crystal, symmetry, theory, bulk over shear modulus, longitudinal sound speed [km/s], transverse sound speed [km/s], mean sound speed [km/s], Debye temperature [K], minimum lattice thermal conductivity [W/(m K)]
Cs2SO4, Pnma, r²SCAN, 2.10, 3.23, 1.74, 1.94, 212, 0.50